Simulation summary

When hexagonal Mg3RhPt2In3 intermetallic (P-62m) is calculated with r2SCAN, the energy above hull is 55 meV/atom, the cohesive energy is 3.83 eV/atom, the states at Fermi level is 0.36 per eV per atom, the unenhanced Sommerfeld coefficient is 7.65 mJ/(mol K²), the density is 9.03 g/cm³ and the formation energy with spin-orbit coupling is -0.569 eV/atom.
We ran r2SCAN on orthorhombic Sc3Pd2Ga9 intermetallic (Immm) and found that its energy above hull is 7 meV/atom, its cohesive energy is 3.88 eV/atom, its states at Fermi level is 0.22 per eV per atom, its unenhanced Sommerfeld coefficient is 7.1 mJ/(mol K²) and its density is 6.93 g/cm³.
We ran r2SCAN on tetragonal Hf2ZrPd9 intermetallic (P4/mmm) and found that its energy above hull is 20 meV/atom, its cohesive energy is 5.46 eV/atom, its states at Fermi level is 0.20 per eV per atom, its unenhanced Sommerfeld coefficient is 5.8 mJ/(mol K²), its density is 12.28 g/cm³ and its formation energy with spin-orbit coupling is -0.849 eV/atom.
When tetragonal yttrium rhodium sulfide Y5RhS4 (I4/mmm) is calculated with r2SCAN, the energy above hull is 38 meV/atom, the cohesive energy is 5.73 eV/atom, the states at Fermi level is 0.44 per eV per atom, the unenhanced Sommerfeld coefficient is 10.3 mJ/(mol K²) and the density is 5.19 g/cm³.
We ran r2SCAN on tetragonal Ti4CoZn3 intermetallic (P4/mmm) and found that its energy above hull is 29 meV/atom, its cohesive energy is 3.76 eV/atom, its states at Fermi level is 0.45 per eV per atom, its unenhanced Sommerfeld coefficient is 8.56 mJ/(mol K²) and its density is 6.21 g/cm³.
We ran r2SCAN on Hf2Cr4Ge3C3 (C2/c) and found that its energy above hull is 47 meV/atom, its cohesive energy is 5.43 eV/atom, its states at Fermi level is 0.47 per eV per atom, its unenhanced Sommerfeld coefficient is 13.2 mJ/(mol K²), its density is 8.87 g/cm³ and its formation energy with spin-orbit coupling is -0.333 eV/atom.
When cubic antiperovskite Ba3NSb is calculated with r2SCAN+rVV10, the energy above hull is 63 meV/atom, the cohesive energy is 3.92 eV/atom, the states at Fermi level is 0.03 per eV per atom, the unenhanced Sommerfeld coefficient is 0.35 mJ/(mol K²), the density is 5.53 g/cm³ and the formation energy with spin-orbit coupling is -1.071 eV/atom.
When monoclinic sodium manganese sulfide NaMn2S4 (P2/m) is calculated with r2SCAN, the energy above hull is 19 meV/atom, the cohesive energy is 3.74 eV/atom, the states at Fermi level is 0.46 per eV per atom, the unenhanced Sommerfeld coefficient is 7.56 mJ/(mol K²) and the density is 3.10 g/cm³.
We ran r2SCAN on orthorhombic barium palladium germanide BaPd2Ge3 (Cmcm) and found that its energy above hull is 91 meV/atom, its cohesive energy is 4.17 eV/atom, its states at Fermi level is 0.55 per eV per atom, its unenhanced Sommerfeld coefficient is 7.74 mJ/(mol K²) and its density is 7.20 g/cm³.
We ran r2SCAN on hexagonal HfNiAl intermetallic (P-62m) and found that its energy above hull is 0.0 meV/atom, its cohesive energy is 5.54 eV/atom, its states at Fermi level is 0.30 per eV per atom, its unenhanced Sommerfeld coefficient is 2.13 mJ/(mol K²), its density is 9.48 g/cm³ and its formation energy with spin-orbit coupling is -0.676 eV/atom.
When cubic bismuth iron oxide Bi2Fe2O7 (Fd-3m) is calculated with r2SCAN+U, the energy above hull is 138 meV/atom, the states at Fermi level is 0.34 per eV per atom, the unenhanced Sommerfeld coefficient is 8.9 mJ/(mol K²), the density is 7.91 g/cm³ and the formation energy with spin-orbit coupling is -1.194 eV/atom.
We ran r2SCAN on monoclinic Sr2RhZn2 intermetallic (C2/m) and found that its energy above hull is 8 meV/atom, its cohesive energy is 2.74 eV/atom, its states at Fermi level is 0.44 per eV per atom, its unenhanced Sommerfeld coefficient is 5.15 mJ/(mol K²) and its density is 5.31 g/cm³.
When rhombohedral Mg7In12Sn intermetallic (R-3) is calculated with r2SCAN, the energy above hull is 67 meV/atom, the cohesive energy is 2.26 eV/atom, the states at Fermi level is 0.42 per eV per atom, the unenhanced Sommerfeld coefficient is 19.6 mJ/(mol K²), the density is 5.67 g/cm³ and the formation energy with spin-orbit coupling is -0.057 eV/atom.
When rhombohedral rubidium lithium protactinium telluride Rb4LiPa3Te8 (R-3m) is calculated with r2SCAN+rVV10, the energy above hull is 29 meV/atom, the cohesive energy is 4.04 eV/atom, the states at Fermi level is 0.45 per eV per atom, the unenhanced Sommerfeld coefficient is 17.0 mJ/(mol K²), the density is 5.74 g/cm³ and the formation energy with spin-orbit coupling is -1.185 eV/atom.
When orthorhombic Y2ZnAl3 intermetallic (Fmmm) is calculated with r2SCAN, the energy above hull is 14 meV/atom, the cohesive energy is 3.95 eV/atom, the states at Fermi level is 0.44 per eV per atom, the unenhanced Sommerfeld coefficient is 6.24 mJ/(mol K²) and the density is 4.30 g/cm³.
When Ni12SnGe3 (P4/mmm) is calculated with r2SCAN, the energy above hull is 8 meV/atom, the cohesive energy is 4.63 eV/atom, the states at Fermi level is 0.44 per eV per atom, the unenhanced Sommerfeld coefficient is 16.6 mJ/(mol K²), the density is 9.47 g/cm³ and the formation energy with spin-orbit coupling is -0.209 eV/atom.
We ran r2SCAN on ZrPt6Ga (P4/mmm) and found that its energy above hull is 0.0 meV/atom, its cohesive energy is 6.13 eV/atom, its states at Fermi level is 0.50 per eV per atom, its unenhanced Sommerfeld coefficient is 9.44 mJ/(mol K²), its density is 17.7 g/cm³ and its formation energy with spin-orbit coupling is -0.773 eV/atom.
We ran r2SCAN on La4Ir7Ge6 (Im-3m) and found that its energy above hull is 77 meV/atom, its cohesive energy is 6.04 eV/atom, its states at Fermi level is 0.43 per eV per atom, its unenhanced Sommerfeld coefficient is 17.3 mJ/(mol K²), its density is 12.15 g/cm³ and its formation energy with spin-orbit coupling is -0.793 eV/atom.
We ran r2SCAN on orthorhombic tantalum niobium antimonide Ta2NbSb (Ama2) and found that its energy above hull is 1 meV/atom, its cohesive energy is 6.45 eV/atom, its states at Fermi level is 0.31 per eV per atom, its unenhanced Sommerfeld coefficient is 2.92 mJ/(mol K²), its density is 13.06 g/cm³ and its formation energy with spin-orbit coupling is -0.233 eV/atom.
We ran r2SCAN on monoclinic ordered W0.3125Mo0.6875 (Pm) and found that its energy above hull is 5 meV/atom, its cohesive energy is 6.36 eV/atom, its states at Fermi level is 0.52 per eV per atom, its unenhanced Sommerfeld coefficient is 1.23 mJ/(mol K²), its density is 13.03 g/cm³ and its formation energy with spin-orbit coupling is 0.006 eV/atom.
When cubic LiPd7 intermetallic (Fm-3m) is calculated with r2SCAN, the energy above hull is 0.0 meV/atom, the cohesive energy is 3.95 eV/atom, the states at Fermi level is 1.12 per eV per atom, the unenhanced Sommerfeld coefficient is 21.04 mJ/(mol K²) and the density is 10.7 g/cm³.
We ran r2SCAN+rVV10 on monoclinic barium platinum phosphide Ba3PtP (P2_1/c) and found that its energy above hull is 38 meV/atom, its cohesive energy is 4.23 eV/atom, its states at Fermi level is 0.41 per eV per atom, its unenhanced Sommerfeld coefficient is 4.85 mJ/(mol K²), its density is 6.18 g/cm³ and its formation energy with spin-orbit coupling is -0.934 eV/atom.
When hexagonal lanthanum gold germanide LaAuGe (P6_3mc) is calculated with r2SCAN, the energy above hull is 0.0 meV/atom, the cohesive energy is 4.72 eV/atom, the states at Fermi level is 0.19 per eV per atom, the unenhanced Sommerfeld coefficient is 1.35 mJ/(mol K²), the density is 9.46 g/cm³ and the formation energy with spin-orbit coupling is -0.997 eV/atom.
When Zr6Pd2O (P21/c) is calculated with r2SCAN, the energy above hull is 76 meV/atom, the cohesive energy is 5.94 eV/atom, the states at Fermi level is 0.68 per eV per atom, the unenhanced Sommerfeld coefficient is 14.49 mJ/(mol K²) and the density is 7.41 g/cm³.
When orthorhombic La2Ir2Al intermetallic (Immm) is calculated with r2SCAN, the energy above hull is 33 meV/atom, the cohesive energy is 5.99 eV/atom, the states at Fermi level is 0.61 per eV per atom, the unenhanced Sommerfeld coefficient is 7.20 mJ/(mol K²), the density is 10.23 g/cm³ and the formation energy with spin-orbit coupling is -0.831 eV/atom.
When monoclinic Ag2GeSbTe4 (P2/m) is calculated with r2SCAN+rVV10, the energy above hull is 18 meV/atom, the cohesive energy is 2.98 eV/atom, the states at Fermi level is 0.27 per eV per atom, the unenhanced Sommerfeld coefficient is 5.04 mJ/(mol K²), the density is 7.26 g/cm³ and the formation energy with spin-orbit coupling is -0.072 eV/atom.
We ran r2SCAN on monoclinic BaMg3Al intermetallic (P2_1/m) and found that its energy above hull is 58 meV/atom, its cohesive energy is 2.24 eV/atom, its states at Fermi level is 0.54 per eV per atom, its unenhanced Sommerfeld coefficient is 6.40 mJ/(mol K²) and its density is 2.74 g/cm³.
We ran r2SCAN on cubic barium silver iridium oxide Ba2AgIrO6 (Fm-3m) and found that its energy above hull is 40 meV/atom, its cohesive energy is 4.77 eV/atom, its states at Fermi level is 0.56 per eV per atom, its unenhanced Sommerfeld coefficient is 13.2 mJ/(mol K²), its density is 7.73 g/cm³ and its formation energy with spin-orbit coupling is -1.666 eV/atom.
When cubic Sm2MnGa6 intermetallic (Fm-3m) is calculated with r2SCAN, the energy above hull is 0.0 meV/atom, the states at Fermi level is 0.25 per eV per atom, the unenhanced Sommerfeld coefficient is 5.22 mJ/(mol K²), the density is 7.53 g/cm³ and the net moment without 4f moments is 2.66 μB per formula unit.
When orthorhombic thulium palladium germanide TmPd2Ge (Pnma) is calculated with r2SCAN, the energy above hull is 0.0 meV/atom, the states at Fermi level is 0.29 per eV per atom, the unenhanced Sommerfeld coefficient is 2.72 mJ/(mol K²) and the density is 10.65 g/cm³.
We ran r2SCAN on orthorhombic yttrium zinc germanide Y2ZnGe3 (Pnma) and found that its energy above hull is 4 meV/atom, its cohesive energy is 4.29 eV/atom, its states at Fermi level is 0.17 per eV per atom, its unenhanced Sommerfeld coefficient is 2.40 mJ/(mol K²) and its density is 6.09 g/cm³.
We ran r2SCAN on orthorhombic ScHf2Co intermetallic (Cmcm) and found that its energy above hull is 124 meV/atom, its cohesive energy is 5.45 eV/atom, its states at Fermi level is 0.98 per eV per atom, its unenhanced Sommerfeld coefficient is 9.28 mJ/(mol K²), its density is 9.77 g/cm³ and its formation energy with spin-orbit coupling is -0.093 eV/atom.